First-principles data

Within r2SCAN, the magnesium nickel germanide MgNi6Ge6 in P6/mmm, No. 191 is found to have an incompressibility of 150 GPa.
Within r2SCAN, Rh2MnPb in Fm-3m is found to have an incompressibility of 168 GPa.
the copper platinum sulfide Cu3Pt3S8 in R-3m, No. 166 was studied in r2SCAN, where its incompressibility equals 59 GPa.
Within r2SCAN+U, the strontium iron scandium oxide Sr2FeScO5 in Cmc21, No. 36 is found to have an incompressibility of 110 GPa.
Within r2SCAN+rVV10, Au2AlTe3 in Cc is found to have an incompressibility of 60 GPa.
Within r2SCAN+D3(BJ), S3 Se5 Sn3 Ti1 in P3m1, No. 156 is found to have an incompressibility of 35 GPa.
Within r2SCAN+rVV10, the bismuth mercury iodide BiHg2I2 in P21/c, No. 14 is found to have an incompressibility of 17 GPa.
Within r2SCAN, the bismuth iridium oxide BiIrO4 in C2/c, No. 15 is found to have an incompressibility of 109 GPa.
Within r2SCAN, the Ti-Ir-Ru compound Ti2Ir3Ru3 in P-3m1, No. 164 is found to have an incompressibility of 278 GPa.
Within r2SCAN, the La-Ag-Zn compound LaAg7Zn5 in Imm2, No. 44 is found to have an incompressibility of 93 GPa.
the Ti-Ir-Pd compound Ti4IrPd in P4/mmm, No. 123 was studied in r2SCAN, where its incompressibility equals 170 GPa.
the hafnium iron arsenide HfFeAs in P-62m, No. 189 was studied in PBEsol (remark: not the ground state), where its incompressibility equals 171 GPa.
Within r2SCAN, the Fe-Co-Ni compound FeCo4Ni7 in P-1, No. 2 is found to have an incompressibility of 215 GPa.
Within r2SCAN, P1 Pt1 S2 Y4 in P2/m, No. 10 is found to have an incompressibility of 86 GPa.
SrPtCu in P-6m2 was studied in PBEsol, where its incompressibility equals 74 GPa.
the Sr-In compound SrIn in Cmcm, No. 63 was studied in PET-OMAD-S (machine-learned potential), where its incompressibility equals 27 GPa.
the Dy-Rh-Bi compound DyRhBi in P-62m, No. 189 was studied in r2SCAN, where its incompressibility equals 107 GPa.
the Y-Co-Ga compound Y3CoGa5 in P-62m, No. 189 was studied in r2SCAN, where its incompressibility equals 90 GPa.
the iron tantalum telluride Fe2TaTe3 in P21/m, No. 11 was studied in r2SCAN+rVV10, where its incompressibility equals 33 GPa.
the Y-Pd-Sn compound Y2Pd2Sn in P4/mbm, No. 127 was studied in r2SCAN, where its incompressibility equals 96 GPa.
Within r2SCAN, the zirconium cobalt copper germanide Zr2CoCuGe2 in P3m1, No. 156 is found to have an incompressibility of 148 GPa.
Within MACE-MPA-0 (machine-learned potential), the Ba-Ca-Pb compound BaCa2Pb in Cmcm, No. 63 (remark: doubtful: it relaxed to a cell whose proportions differ from the given one's by over 8%) is found to have an incompressibility of 23 GPa.
La2MgZrS6 in P21/c was studied in r2SCAN+rVV10, where its incompressibility equals 78 GPa.
Within r2SCAN+U, the cobalt aluminum oxide CoAl3O6 in R3, No. 146 is found to have an incompressibility of 259 GPa.
the Mg-Hg-Cd compound MgHgCd in I4mm, No. 107 was studied in r2SCAN+rVV10, where its incompressibility equals 57 GPa.
γ′-TiNi3 was studied in GAM, where its incompressibility equals 162 GPa.
Within PET-MAD-S 1.6+D3(BJ) (machine-learned potential), S1 Sb6 Se2 Zn3 in Cm, No. 8 is found to have an incompressibility of 38 GPa.
the tin zinc sulfide SnZnS2 in C2, No. 5 was studied in PBEsol, where its incompressibility equals 50 GPa.
SrCaCu2Ga2 in P-3m1 was studied in r2SCAN, where its incompressibility equals 50 GPa.
Within r2SCAN+rVV10, the La-Co-Bi compound La5CoBi2 in Pbam, No. 55 is found to have an incompressibility of 48 GPa.
the Y-Ir-In compound Y2Ir2In in Immm, No. 71 was studied in HSE06, where its incompressibility equals 125 GPa.
Within r2SCAN, the titanium germanide Ti5Ge in Cmmm, No. 65 is found to have an incompressibility of 115 GPa.